Computed values

FeMg14NiO16 (space group Pmmm, #47) | DFT-HSE06 | calculated electronic band gap: 3.7 eV
ordered InAs0.25P0.75 (space group Amm2, #38) | DFT-HSE06 | calculated electronic band gap: 1.0 eV